First-principles data

According to r2SCAN+U, Nd2NiO4 in P42/ncm (remark: 4f moments left out) has a slope of ln(magnetic moment) vs. ln(volume) of 0.09 and an inverse volume compressibility of 145 GPa.

At the HSE06+MBD-FI level, tetragonal Nb2Te in P4/nmm (scheme: MBD-FI, parts: layers) shows a HSE06+MBD-FI exfoliation energy of 41.1 meV Å⁻².

According to r2SCAN+U, tetragonal ZnNi4O5 in I4/m has a frequency ω of the phonon with the highest infrared intensity of 367 cm-1, an integrated molar absorption coefficient of the strongest IR line of 3398 km/mol per formula unit, a ΣI_IR/V (all modes) of 61.48 km/mol per Å³, a ratio of strongest-line to total infrared intensity (I_max/I_tot) of 60 % and a maximum zone-center phonon frequency without the nonanalytic correction of 485 cm-1.

According to r2SCAN+rVV10, tetragonal K2NpS4 in I4/mmm has a splitting between the top valence band and the next same-spin band of 0.17 eV.